Calculated properties

| Formula | Symmetry | Theory | Result |
|---|---|---|---|
| LaB2C | R-3m, no. 166 | DFT-PBEsol | cell volume V (hexagonal axes) 452.9 Å³; number of formula units Z 9 |
| MgLuY | I4mm, no. 107 | DFT-r2SCAN | cell volume 170.1 Å³; number of atoms in the cell 6 |
| BaLaCuS2Se | Cmcm, no. 63 | vdW-DF2 | conventional cell volume 692.6 Å³; number of formula units Z 4 |
| Zr3Ru2Ir | P4/mmm, no. 123 | DFT-r2SCAN | cell volume (Z = 1) 104.8 Å³ |
| GeTe | Pmma, no. 51 | r2SCAN+rVV10 | conventional cell volume (Z = 2) 137.4 Å³ |
| In4AlP5 | Imm2, no. 44 | DFT-PBEsol | unit cell volume 485.7 Å³; number of formula units Z 2 |
| BeAl2S4 | Pnma, no. 62 | r2SCANh | unit cell volume (28 atoms) 462.3 Å³ |
| Hf3SnS8 | P-4m2, no. 115 | rev-vdW-DF2 | cell volume V (Z = 1) 252.8 Å³; volume per atom 21.07 Å³ |